First-principles data

formula	space group	theory	remark	result
monoclinic Cs2BaCd2S4	C2/m	PET-OMat-S (machine-learned potential)	-	cell volume 603.7 Å³; number of formula units Z 2
rhombohedral NaNbN2	R-3m	PET-OMat-S (machine-learned potential)	-	volume of the conventional unit cell (hexagonal axes) 147.3 Å³; number of atoms in the cell 12
tetragonal YLuV2Se8	I-4	DFT (r2SCAN)	-	cell volume 594.3 Å³; number of atoms in the cell 24
tetragonal SrSc2ZrO6	P4/mmm	DFT (PBEsol)	-	volume of the unit cell 124.1 Å³; number of atoms in the cell 10; volume per atom 12.41 Å³
ScGe	Cmcm	DFT (r2SCAN)	-	volume of the unit cell (Z = 4) 152.5 Å³; volume per atom 19.06 Å³
Ga4SeS3	P1	HSE06+D3	-	unit cell volume (8 atoms) 182.6 Å³
InGaS3	Cc	DFT (r2SCAN)	-	unit cell volume (Z = 4) 492.6 Å³
triclinic MgZn3Si4N8	P1	BLYP	-	conventional cell volume 175.7 Å³; number of atoms in the cell 16; volume per atom 10.98 Å³
Pb2RuSnO6	P4/mmm	MACE-MPA-0 (machine-learned potential)	-	cell volume V 134.5 Å³; number of formula units Z 1
β-MnS	F-43m	r2SCAN+rVV10	-	unit-cell volume 167.8 Å³; number of formula units Z 4; volume per atom 20.97 Å³
In4AlSb4As	Imm2	r2SCANh	-	cell volume 643.8 Å³; number of formula units Z 2; volume per atom 32.19 Å³
cubic Mn2NiSn	F-43m	DFT (r2SCAN)	-	cell volume V 237.3 Å³; number of atoms in the cell 16
cubic Au2Zn	Fd-3m	DFT (PBEsol)	-	unit cell volume 447.4 Å³; number of formula units Z 8
triclinic PdPtS4Cl4	P-1	DFT-LDA	-	cell volume (10 atoms) 194.8 Å³; volume per atom 19.48 Å³
B20 CoSi	-	DFT (r2SCAN)	-	volume of the unit cell 84.25 Å³; number of atoms in the cell 8
trigonal SrCd2PSb	P3m1	MACE-MPA-0 (machine-learned potential)	-	volume of the conventional unit cell (5 atoms) 139.3 Å³
monoclinic AuAl	P21/m	hybrid DFT (HSE06)	-	conventional cell volume 136.7 Å³; number of formula units Z 4
triclinic Tl4SiGeS10	P1	DFT (r2SCAN)	-	unit-cell volume 463.8 Å³; number of atoms in the cell 16; volume per atom 28.99 Å³
Fe3Co6InAl2	Immm	DFT (PBEsol)	-	unit cell volume 280.0 Å³; number of formula units Z 2
tetragonal Hf3TaNb2Au2	I4mm	DFT (PBEsol)	-	conventional cell volume (16 atoms) 296.8 Å³
trigonal H2P2ZrO6	P-3	HSE06+D3	doubtful	volume of the unit cell 141.5 Å³; number of atoms in the cell 11; volume per atom 12.87 Å³
TlNaCdO2	C2/m	MACE-MPA-0 (machine-learned potential)	-	unit cell volume (Z = 4) 379.8 Å³; volume per atom 18.99 Å³
LiB3O2N2	P21/m	hybrid DFT (HSE06)	-	volume of the unit cell 168.8 Å³; number of formula units Z 2; volume per atom 10.55 Å³
VCo2Si	Fm-3m	hybrid DFT (HSE06)	-	unit cell volume (16 atoms) 179.4 Å³
monoclinic Li3Mn5Cr3O16	Cm	r2SCAN+U	-	unit cell volume 545.9 Å³; number of formula units Z 2
triclinic AlInGa6Te4Se4	P1	HSE06+D3	-	unit cell volume 459.9 Å³; number of formula units Z 1
tetragonal Fe2PtNi5	P4/mmm	PET-OMat-S (machine-learned potential)	-	volume of the unit cell 93.72 Å³; number of atoms in the cell 8
triclinic Sn3STe2Se3	P1	rVV10	-	unit cell volume (Z = 1) 254.9 Å³
tetragonal IrNiCu4	P4/mmm	SCAN+rVV10	-	cell volume 69.08 Å³; number of atoms in the cell 6
orthorhombic Ca6Cu2AuBi3	Immm	hybrid DFT (HSE06)	-	unit cell volume 655.2 Å³; number of atoms in the cell 24; volume per atom 27.30 Å³
Na2SiO3	Cmc21	DFT (r2SCAN)	-	volume of the conventional unit cell 305.8 Å³; number of atoms in the cell 24
tetragonal Be2GeSiP4	I-4	SCAN	-	cell volume V 272.9 Å³; number of atoms in the cell 16; volume per atom 17.06 Å³